First-principles data

[r2SCAN] ScNiIn (space group P-62m): E_above_hull = 14 meV per atom, cohesion energy = 4.21 eV per atom, Fermi-level density of states = 0.84 per eV per atom, bare electronic specific heat coefficient γ = 5.91 mJ/(mol K²), mass density = 6.86 g/cm^3
[PBEsol+DMFT] BaPd2Sb2, (100) film, about 7 Å thick, with Pt for the outermost Pd: electronic specific heat coefficient C_el/T = 6.820 mJ/(mol K²)
[PBEsol+DMFT] Ti7Rh (space group Immm), (100) surface, 4.6 Å film: electronic specific heat coefficient C_el/T = 43.616 mJ/(mol K²)
[PBEsol+DMFT] FeSi (space group P21/c), +1.6% uniaxial strain along [100], other dimensions held: electronic specific heat coefficient C_el/T = 9.534 mJ/(mol K²) [measured: FeSi (cubic, P213): Sommerfeld coefficient 5.1 mJ/(mol K²) (linear term below 0.1 K, from defect-induced carriers)]